Calculated properties

rubidium potassium yttrium fluoride Rb2KYF6 (space group Fm-3m, #225)
functional: r²SCAN
unit cell volume: 808.8 Å³
number of atoms in the cell: 40

zinc mercury telluride ZnHgTe2 (space group P3m1, #156)
functional: PBEsol
unit-cell volume: 249.3 Å³
number of formula units Z: 2
volume per atom: 31.17 Å³

silver copper aluminum fluoride Ag4CuAl2F12 (space group P-1, #2)
functional: r2SCAN+rVV10
conventional cell volume: 225.7 Å³
number of formula units Z: 1
volume per atom: 11.88 Å³

DyY3Ni2Ge6 (space group P6/mmm)
functional: MACE-MPA-0 (machine-learned potential)
unit cell volume (12 atoms): 238.4 Å³

CrSbSe3 (space group Pnma, #62)
functional: PBE
conventional cell volume (Z = 4): 486.0 Å³

lead tin fluoride PbSnF8 (space group C2/m, #12)
functional: r2SCAN+rVV10
unit cell volume: 254.8 Å³
number of formula units Z: 2

tungsten molybdenum selenide WMo3Se8 (space group P-6m2, #187)
functional: LDA
volume of the unit cell: 234.7 Å³
number of formula units Z: 1

titanium zinc antimonide Ti5ZnSb3 (space group P63/mcm, #193)
functional: r²SCAN
conventional cell volume: 318.2 Å³
number of formula units Z: 2